First-principles data

SrBe<sub>2</sub>N<sub>2</sub> in I4/mcm, Be interstitial by hybrid DFT (HSE06) (remark: further charges may be stable) -> E(+2/+1) - E<sub>VBM</sub> 2.53 eV, E<sub>CBM</sub> - E(+2/+1) 0.53 eV
Ba<sub>3</sub>NF<sub>3</sub> in P2<sub>1</sub>/m, H interstitial by r2SCAN with HSE06 band edges -> E(+1/-1) - E<sub>VBM</sub> 1.69 eV, E<sub>CBM</sub> - E(+1/-1) 0.59 eV
cubic Pb2SmAl3O8 in #224, lead-on-samarium antisite defect by hybrid DFT (HSE06) (remark: further charges may be stable; The perfect crystal gains by a distortion that a defect or a carrier set off in another calculation, so it is probably unstable at 0 K, and these numbers are for the undistorted form; 4f levels left out) -> E(+1/-1) - E<sub>VBM</sub> 1.40 eV, E<sub>CBM</sub> - E(+1/-1) 2.68 eV
Na<sub>14</sub>Cd<sub>2</sub>O<sub>9</sub> in P-3, O interstitial by hybrid DFT (HSE06) -> E(+1/0) - E<sub>VBM</sub> 0.18 eV, donor ionization energy (+1/0) 2.70 eV
SrNH in Pnma, Sr vacancy by hybrid DFT (HSE06) -> E(+2/+1) - E<sub>VBM</sub> 0.77 eV, E<sub>CBM</sub> - E(+2/+1) 2.40 eV
K<sub>2</sub>Na<sub>4</sub>Be<sub>2</sub>O<sub>5</sub> in P4<sub>2</sub>/mnm, O vacancy, 2a site at (0, 0, 0) by hybrid DFT (HSE06) (remark: further charges may be stable) -> E(+2/+1) - E<sub>VBM</sub> 2.07 eV, E<sub>CBM</sub> - E(+2/+1) 2.07 eV, E(+1/0) - E<sub>VBM</sub> 3.05 eV, donor ionization energy (+1/0) 1.09 eV
Na2Cu2ZrS4 in C2/m, Zr vacancy by hybrid DFT (HSE06) -> E(-2/-3) - E<sub>VBM</sub> 0.63 eV, E<sub>CBM</sub> - E(-2/-3) 0.11 eV
Hg<sub>2</sub>PBrCl in C2/m, Br vacancy by r2SCAN+rVV10 with HSE06 band edges -> E(+1/-1) - E<sub>VBM</sub> 1.77 eV, E<sub>CBM</sub> - E(+1/-1) 0.36 eV
HfO<sub>2</sub> in Pca2<sub>1</sub>, Ti replacing Hf by DFT (r2SCAN) -> E(+1/0) - E<sub>VBM</sub> -0.10 eV, acceptor ionization energy (0/-1) 3.30 eV, E(-1/-2) - E<sub>VBM</sub> 4.36 eV
Lu<sub>2</sub>O<sub>3</sub> in Ia-3, H interstitial by hybrid DFT (HSE06) -> E(+1/-1) - E<sub>VBM</sub> 3.37 eV, E<sub>CBM</sub> - E(+1/-1) 1.99 eV
wurtzite GaAs in P63mc, As vacancy by r2SCAN with HSE06 band edges (remark: further charges may be stable) -> E(+1/-1) - E<sub>VBM</sub> 0.59 eV, E<sub>CBM</sub> - E(+1/-1) 0.75 eV, E(-1/-3) - E<sub>VBM</sub> 0.79 eV, E<sub>CBM</sub> - E(-1/-3) 0.55 eV
ordered W<sub>0.5</sub>Mo<sub>0.5</sub>S<sub>2</sub> in P-3m1, Nb replacing W by r2SCAN+rVV10 with HSE06 band edges -> acceptor ionization energy (0/-1) 0.10 eV, E<sub>CBM</sub> - E(0/-1) 1.25 eV